With r²SCAN, we obtain for Pr2Ga [Pnma] an electric field gradient Vzz at Ga of 2.06 ×10²¹ V/m², an electric field gradient asymmetry η at the gallium nucleus of 0.98, an absolute value of eQV_zz/h at the gallium nucleus of 8.53 MHz and a highest zero-field quadrupole resonance frequency of the Ga nuclei of 4.90 MHz.
With r²SCAN, we obtain for Sc₃SeS₃ [I4₁32, cubic] an electric field gradient Vzz at Sc of -2.24 ×10²¹ V/m², an electric field gradient asymmetry η at the scandium nucleus of 0.09, an absolute value of eQV_zz/h at the scandium nucleus of 11.9 MHz, a highest zero-field quadrupole resonance frequency of the Sc nuclei of 2.55 MHz, an electric field gradient Vzz at Se of 1.28 ×10²¹ V/m² and an electric field gradient asymmetry η at the selenium nucleus of 0.00.
Calculations on La₂NiPN [P2₁/m, monoclinic] with r²SCAN yield an electric field gradient Vzz at N of 0.73 ×10²¹ V/m², an electric field gradient asymmetry η at the nitrogen nucleus of 0.16, an absolute value of eQV_zz/h at the nitrogen nucleus of 0.358 MHz and a highest zero-field quadrupole resonance frequency of the N nuclei of 0.283 MHz.
Calculations on Y₆NpO₁₂ [R3̄, rhombohedral] with r²SCAN+U yield an electric field gradient Vzz at Y of -11.1 ×10²¹ V/m² and an electric field gradient asymmetry η at the yttrium nucleus of 0.35.
Calculations on BaLaAuTeS₂ [Cmcm, orthorhombic] with r²SCAN+rVV10 yield an electric field gradient Vzz at Ba of -4.19 ×10²¹ V/m², an electric field gradient asymmetry η at the barium nucleus of 0.41, an absolute value of eQV_zz/h at the barium nucleus of 23.9 MHz, a highest zero-field quadrupole resonance frequency of the Ba nuclei of 12.3 MHz and an electric field gradient asymmetry η at the lanthanum nucleus of 0.99.
Calculations on NbFeRuPt [Pmmm] with r²SCAN yield an electric field gradient Vzz at Nb of 0.96 ×10²¹ V/m², an absolute value of eQV_zz/h at the niobium nucleus of 7.44 MHz, a highest zero-field quadrupole resonance frequency of the Nb nuclei of 1.24 MHz, an electric field gradient Vzz at Fe of 6.11 ×10²¹ V/m² and an electric field gradient asymmetry η at the iron nucleus of 0.42.
Calculations on Sc4Co3Ga16 [P4/mmm] with r²SCAN yield an electric field gradient Vzz at Sc of 1.05 ×10²¹ V/m², an electric field gradient asymmetry η at the scandium nucleus of 0.63, an absolute value of eQV_zz/h at the scandium nucleus of 5.58 MHz and a highest zero-field quadrupole resonance frequency of the Sc nuclei of 1.15 MHz.
With r²SCAN, we obtain for RbYTe₂O₈ [C2/c, monoclinic] an electric field gradient Vzz at Te of 12.6 ×10²¹ V/m² and an electric field gradient asymmetry η at the tellurium nucleus of 0.95.
With r²SCAN, we obtain for EuYbPd₂Pb₄ [Amm2, orthorhombic] an electric field gradient Vzz at Eu of -6.18 ×10²¹ V/m², an electric field gradient asymmetry η at the europium nucleus of 0.49, an absolute value of eQV_zz/h at the europium nucleus of 135 MHz and a highest zero-field quadrupole resonance frequency of the Eu nuclei of 38.8 MHz.
Calculations on Be₂MnBr₆ [Ibam, orthorhombic] with r²SCAN+U+rVV10 yield an electric field gradient Vzz at Be of -0.094 ×10²¹ V/m², an electric field gradient asymmetry η at the beryllium nucleus of 0.64, an absolute value of eQV_zz/h at the beryllium nucleus of 0.120 MHz, a highest zero-field quadrupole resonance frequency of the Be nuclei of 0.064 MHz, an electric field gradient Vzz at Mn of 1.93 ×10²¹ V/m² and an electric field gradient asymmetry η at the manganese nucleus of 0.82.
With r²SCAN, we obtain for CuCr₄SnSe₈ [F4̄3m, cubic] an electric field gradient Vzz at Cu of 0.00 ×10²¹ V/m², an electric field gradient Vzz at Cr of -1.38 ×10²¹ V/m², an electric field gradient asymmetry η at the chromium nucleus of 0.00, an absolute value of eQV_zz/h at the chromium nucleus of 5.00 MHz, a highest zero-field quadrupole resonance frequency of the Cr nuclei of 2.50 MHz and an electric field gradient Vzz at Sn of 0.00 ×10²¹ V/m².
Calculations on BaPdAl₃ [I4mm, tetragonal] with r²SCAN yield an electric field gradient Vzz at Ba of 5.00 ×10²¹ V/m², an electric field gradient asymmetry η at the barium nucleus of 0.00, an absolute value of eQV_zz/h at the barium nucleus of 28.6 MHz, a highest zero-field quadrupole resonance frequency of the Ba nuclei of 14.3 MHz, an electric field gradient Vzz at Pd of -2.35 ×10²¹ V/m² and an electric field gradient asymmetry η at the palladium nucleus of 0.00.
With r²SCAN, we obtain for Mg₄NiZn [I4/mcm, tetragonal] an electric field gradient Vzz at Mg of 1.71 ×10²¹ V/m², an electric field gradient asymmetry η at the magnesium nucleus of 0.82, an absolute value of eQV_zz/h at the magnesium nucleus of 8.21 MHz, a highest zero-field quadrupole resonance frequency of the Mg nuclei of 2.24 MHz, an electric field gradient Vzz at Zn of -4.97 ×10²¹ V/m² and an electric field gradient asymmetry η at the zinc nucleus of 0.00.
Calculations on UCu₂P₂ [P3̄m1, trigonal] with r²SCAN yield an electric field gradient Vzz at Cu of 0.76 ×10²¹ V/m², an electric field gradient asymmetry η at the copper nucleus of 0.00, an absolute value of eQV_zz/h at the copper nucleus of 4.06 MHz, a highest zero-field quadrupole resonance frequency of the Cu nuclei of 2.03 MHz, an electric field gradient Vzz at P of -0.19 ×10²¹ V/m² and an electric field gradient asymmetry η at the phosphorus nucleus of 0.00.
Calculations on Al₄SnS₇ [Pmn2₁, orthorhombic] with r²SCAN yield an electric field gradient Vzz at Sn of -13.9 ×10²¹ V/m² and an electric field gradient asymmetry η at the tin nucleus of 0.43.
With r²SCAN, we obtain for Sc₂HfNi [Cmcm, orthorhombic] an electric field gradient Vzz at Sc of -2.31 ×10²¹ V/m², an electric field gradient asymmetry η at the scandium nucleus of 0.62, an absolute value of eQV_zz/h at the scandium nucleus of 12.3 MHz, a highest zero-field quadrupole resonance frequency of the Sc nuclei of 2.53 MHz, an electric field gradient Vzz at Hf of 14.7 ×10²¹ V/m² and an electric field gradient asymmetry η at the hafnium nucleus of 0.90.
Calculations on Ce2Cr2Si2C [C2/m] with r²SCAN yield an electric field gradient Vzz at Cr of -2.78 ×10²¹ V/m², an electric field gradient asymmetry η at the chromium nucleus of 0.07, an absolute value of eQV_zz/h at the chromium nucleus of 10.1 MHz, a highest zero-field quadrupole resonance frequency of the Cr nuclei of 5.04 MHz, an electric field gradient Vzz at Si of 3.54 ×10²¹ V/m² and an electric field gradient asymmetry η at the silicon nucleus of 0.10.
Calculations on ordered V₂W₀.₅Mo₀.₅ [F4̄3m, cubic] with r²SCAN yield an electric field gradient Vzz at V of 1.40 ×10²¹ V/m², an electric field gradient asymmetry η at the vanadium nucleus of 0.00, an absolute value of eQV_zz/h at the vanadium nucleus of 1.75 MHz, a highest zero-field quadrupole resonance frequency of the V nuclei of 0.376 MHz, an electric field gradient Vzz at W of 0.00 ×10²¹ V/m² and an electric field gradient Vzz at Mo of 0.00 ×10²¹ V/m².
Calculations on K4(O2)F6 [P-1] with r²SCAN yield an electric field gradient Vzz at O of 8.00 ×10²¹ V/m², an electric field gradient asymmetry η at the oxygen nucleus of 0.42, an absolute value of eQV_zz/h at the oxygen nucleus of 4.95 MHz and a highest zero-field quadrupole resonance frequency of the O nuclei of 1.44 MHz.
Calculations on MnFeTe₄ [P2/m, monoclinic] with r²SCAN+rVV10 yield an electric field gradient Vzz at Mn of -0.43 ×10²¹ V/m², an electric field gradient asymmetry η at the manganese nucleus of 0.77, an absolute value of eQV_zz/h at the manganese nucleus of 3.45 MHz, a highest zero-field quadrupole resonance frequency of the Mn nuclei of 0.948 MHz, an electric field gradient Vzz at Fe of 12.6 ×10²¹ V/m² and an electric field gradient asymmetry η at the iron nucleus of 0.15.
With r²SCAN, we obtain for Ni₂RhPt₈ [C2/m, monoclinic] an electric field gradient Vzz at Ni of 3.90 ×10²¹ V/m², an electric field gradient asymmetry η at the nickel nucleus of 0.62, an absolute value of eQV_zz/h at the nickel nucleus of 15.3 MHz, a highest zero-field quadrupole resonance frequency of the Ni nuclei of 8.10 MHz and an electric field gradient Vzz at Rh of 0.87 ×10²¹ V/m².
Calculations on Sr₂MnV₂O₈(OH) [P2₁, monoclinic] with r²SCAN+U yield an electric field gradient Vzz at Mn of -4.09 ×10²¹ V/m², an electric field gradient asymmetry η at the manganese nucleus of 0.26, an absolute value of eQV_zz/h at the manganese nucleus of 32.6 MHz, a highest zero-field quadrupole resonance frequency of the Mn nuclei of 9.66 MHz, an electric field gradient Vzz at H of 2.43 ×10²¹ V/m² and an electric field gradient asymmetry η at the hydrogen nucleus of 0.04.
With r²SCAN, we obtain for MnAu₃Ga [Cmcm, orthorhombic] an electric field gradient Vzz at Mn of -0.69 ×10²¹ V/m², an electric field gradient asymmetry η at the manganese nucleus of 0.15, an absolute value of eQV_zz/h at the manganese nucleus of 5.47 MHz, a highest zero-field quadrupole resonance frequency of the Mn nuclei of 1.63 MHz, an electric field gradient Vzz at Ga of -1.10 ×10²¹ V/m² and an electric field gradient asymmetry η at the gallium nucleus of 0.55.
With r²SCAN, we obtain for RbPdH2 [Cmcm] an electric field gradient Vzz at Rb of 4.20 ×10²¹ V/m², an electric field gradient asymmetry η at the rubidium nucleus of 0.44, an absolute value of eQV_zz/h at the rubidium nucleus of 13.5 MHz, a highest zero-field quadrupole resonance frequency of the Rb nuclei of 6.98 MHz, an electric field gradient Vzz at Pd of 16.9 ×10²¹ V/m² and an electric field gradient asymmetry η at the palladium nucleus of 0.77.